Simulation summary

When monoclinic Cs₂Er₂PaS₆ [C2/m] is calculated with r2SCAN+rVV10, the mean electron mass is 1.20 m_e.